Computed values

[r²SCAN] rubidium sodium mercury fluoride Rb3Na2HgF9 (space group P-3m1): states at the Fermi level = 0.57 per eV per atom
[r²SCAN] intermetallic FeCu4 (space group R-3m): states at the Fermi level = 0.44 per eV per atom
[r²SCAN] Sr2Pd4Sn3Bi (space group P-4m2): states at the Fermi level = 0.48 per eV per atom
[r²SCAN] intermetallic La3Rh4Sn4 (space group Immm): states at the Fermi level = 0.42 per eV per atom
[r²SCAN] Ba2MgIn2 (space group C2/m): states at the Fermi level = 0.69 per eV per atom
[r²SCAN] Ti3Cu4 (space group I4/mmm): states at the Fermi level = 0.35 per eV per atom
[r²SCAN] intermetallic MgZn6Ga2 (space group Immm): states at the Fermi level = 0.30 per eV per atom
[r²SCAN] intermetallic MgVFe4 (space group F-43m): states at the Fermi level = 0.32 per eV per atom